Computed values

| Formula | Symmetry | Case | Functional | Result |
|---|---|---|---|---|
| Ba3Te2Se | Immm | holes | HSE06 + SOC | max. power factor/τ (Seebeck magnitude ≥ 100 μV/K, T = 300 K) 6.7 ×10¹⁰ W/(m K² s) |
| double perovskite Ba2YSbO6 | Fm-3m | p-type transport | r2SCAN + SOC | largest ratio of power factor to scattering time at 300 K 34 ×10¹⁰ W/(m K² s); largest ratio of power factor to scattering time at 600 K 58 ×10¹⁰ W/(m K² s); largest ratio of power factor to scattering time at 900 K 67 ×10¹⁰ W/(m K² s) |
| BaSn3O4 | P-62c | conduction-band electrons | HSE06 + SOC | largest ratio of power factor to scattering time at 300 K 12 ×10¹⁰ W/(m K² s); largest ratio of power factor to scattering time at 600 K 28 ×10¹⁰ W/(m K² s); largest ratio of power factor to scattering time at 900 K 43 ×10¹⁰ W/(m K² s) |
| Sr2LaSbO6 | P21/c | electrons | HSE06 + SOC | largest ratio of power factor to scattering time at 300 K 8.7 ×10¹⁰ W/(m K² s); largest ratio of power factor to scattering time at 600 K 29 ×10¹⁰ W/(m K² s); largest ratio of power factor to scattering time at 900 K 50 ×10¹⁰ W/(m K² s) |